Computed values

| Compound | Space group | System | Method | Remark | Result |
|---|---|---|---|---|---|
| AuRb6Br2Cl3 | C2/m, No. 12 | - | HSE06 | - | calculated smallest direct gap 4.07 eV; calculated band gap with SOC 3.99 eV; calculated E_g^dir (with SOC) 3.99 eV |
| AgTlNa2F6 | R3, No. 146 | - | r2SCAN | - | formation energy per atom -2.23 eV atom⁻¹ |
| Ru2NiScC | P4/mmm, No. 123 | - | r2SCAN | - | Ni NQCC (absolute value) 14.6 MHz; Ni NQR frequency ν_NQR (highest line) 7.32 MHz; principal component of the electric field gradient at the ruthenium site 7.93 ×10²¹ V/m²; Ru quadrupolar asymmetry parameter η_Q 0.48; Ru NQCC (absolute value) 88.3 MHz; Ru NQR frequency ν_NQR (highest line) 25.4 MHz |
| Cu2ErGe2 | I4/mmm, No. 139 | - | r2SCAN | - | G-modulus 61.3 GPa; Young's modulus of elasticity 156 GPa; Poisson ratio (ν) 0.27; density ρ 8.91 g cm⁻³; bulk modulus 114 GPa; A_U 0.08 |
| Ti3HfO8 | P-1, No. 2 | - | r2SCAN | - | temperature coefficient of the valence band edge at 300 K (fixed lattice) 0.68 meV/K; zero-point renormalization of the valence band maximum at fixed lattice parameters 330 meV; VB edge energy shift ΔE_v at 300 K excluding lattice expansion 455 meV |
| CrCl2 | P21/c, No. 14 | - | r²SCAN+U | - | average electron effective mass 2.90 m₀ |
| Cr2C | P-31m, No. 162 | - | r2SCAN | - | resistivity–mean free path product along the worst axis 75.0 ×10⁻¹⁶ Ω m² |
| Zn2Ba2ClF7 | P21/m, No. 11 | - | r2SCAN | - | band gap pressure coefficient 42.8 meV/GPa; calculated bandgap volume deformation potential α_V -2.76 eV; calculated direct-gap volume deformation potential a_V -2.83 eV; bulk modulus 64.5 GPa |
| Zn3MgCa4 | R-3m, No. 166 | - | r2SCAN | - | n(Zn 3d) per atom summed over filled states 10; normalized first moment of the occupied Zn 3d projected density of states about E_F -7.11 eV |
| hexagonal perovskite Ru2CeBa3O9 | - | - | r2SCAN | - | hole effective mass in the ab plane 4.2 m₀ |
| Fm-3m PbS(111) on P21/c NdCuS2(001) | - | - | r²SCAN+rVV10 with HSE06 band edges | 4f levels left out | valence-band offset (PbS minus NdCuS2) 1.15 eV |
| TlAsF6 | R-3, No. 148 | - | r2SCAN | - | root-mean-square displacement of Tl along one axis at 0 K 0.048 Å; root-mean-square displacement of As along one axis at 0 K 0.045 Å; root-mean-square displacement of F along one axis at 0 K 0.075 Å |
| Ba2FeTiO6 | Fm-3m | - | r²SCAN+U | - | net spin moment 0.40 Bohr magnetons per atom |
| PaThSi2O8 | I-4m2, No. 119 | - | HSE06 | - | max abs(m) in Pa atomic spheres 0.83 μ_B |
| NbTa3As4O4 | P1, No. 1 | - | HSE06 | - | formation energy per atom -1.32 eV atom⁻¹ |
| RbAuO2 | Cmcm | - | r2SCAN | - | highest longitudinal-optic (LO) polar mode frequency 673 cm^-1 |
| LaPtCuSn2 | P21/m | - | r2SCAN | - | Cu NQCC (absolute value) 9.11 MHz; Cu NQR frequency ν_NQR (highest line) 4.58 MHz |
| Cs4UO2(PO4)2 | P42/nmc | - | r2SCAN | - | energy above the convex hull 0.0 meV/atom; E_coh 5.22 eV atom⁻¹; density ρ 4.96 g cm⁻³; heat of formation with spin-orbit effects included -2.681 eV atom⁻¹ |
| Pt2Ta | Fd-3m, No. 227 | on the lattice of TaCo2 | PBEsol | - | bulk modulus K 923 GPa |
| Fr2RbHgF6 | Fm-3m | - | r2SCAN | - | absolute local spin moment on Hg including SOC 0.33 μ_B; total spin magnetization with SOC 0.98 μB per formula unit |
| Cr3Se3S | Cm | - | r2SCAN | - | bulk modulus K 72 GPa |
| TiNbS | P4/nmm | - | vdW-DF3-opt2 | - | V/N 16.3 Å^3/atom |
| AuSbS2 | R-3m, No. 166 | - | r²SCAN+rVV10 | - | closest Au–S contact distance 2.26 Å; closest Sb–S contact distance 2.74 Å |
| PtIr5Sc6 | Cmmm, No. 65 | - | r2SCAN | - | V/N 16.8 Å^3/atom |
| Bi4O4TeS | Cmmm, No. 65 | - | SevenNet-0 (machine-learned potential) | - | lowest zone-center optical phonon frequency (negative if imaginary) -75.84 cm^-1 |
| Zn3Rh9Y3Si2 | P-62m, No. 189 | - | r2SCAN | - | n(Y 4d) per atom summed over filled states 2.1; normalized first moment of the occupied Y 4d projected density of states about E_F -2.77 eV; n(Rh 4d) per atom summed over filled states 8.5; normalized first moment of the occupied Rh 4d projected density of states about E_F -2.45 eV; n(Zn 3d) per atom summed over filled states 10; normalized first moment of the occupied Zn 3d projected density of states about E_F -6.94 eV |
| SnZrS3 | Pnma, No. 62 | interstitial Zr, in the growth that favours it most | r²SCAN+rVV10 with HSE06 band edges | further charges may be stable | defect formation energy at the valence band maximum (q = +4) -1.77 eV; defect formation energy at the valence band maximum (q = +3) -1.11 eV; defect formation energy at the valence band maximum (q = +2) -0.20 eV; defect formation energy at the valence band maximum (q = +1) 1.08 eV |
| In5Pd4Ce2 | P21/m, No. 11 | - | r2SCAN | - | closest Pd–In contact distance 2.74 Å; closest Ce–Pd contact distance 2.92 Å |
| VMnP | Pnma | (210) surface | RPBE | on (210), next to Mn and V | activation barrier E_a for dissociating gaseous N2 on the surface, calculated with the RPBE functional 0.74 eV; DFT-RPBE N2 dissociation barrier relative to the adsorbed molecule 1.15 eV; transition-state energy E_TS for dissociative adsorption of N2 with the RPBE functional 0.74 eV |
| SrTlSCl | R3m, No. 160 | - | r²SCAN+rVV10 | - | DOS effective mass m_d* of the conduction band 3.3 m₀; effective conduction band density of states (300 K) 1.5e+20 cm^-3; energy of the next conduction band above the lowest one 0.88 eV; hole effective mass 1.0 m₀; valence-band density-of-states effective mass 1.1 m₀; valence band effective density of states N_v at 300 K 3e+19 cm^-3 |
| Ti8MgS16 | P-3m1, No. 164 | - | r²SCAN+rVV10 | - | average partial charge on magnesium by Bader partitioning 1.71 e; average partial charge on titanium by Bader partitioning 1.82 e; average partial charge on sulfur by Bader partitioning -1.02 e |
| Zn(NO3)2 | R-3 | - | r2SCAN | - | energy above the convex hull 0.0 meV/atom; E_coh 3.71 eV atom⁻¹; density ρ 3.10 g cm⁻³ |